DFT results

1. GaAlB₂P₄ (Amm2), -3% biaxial strain in the (001) plane: PBEsol+D3(BJ) E(ε) − E(0) 20.59 meV per atom, mean in-plane stress (negative in compression) -7.285 GPa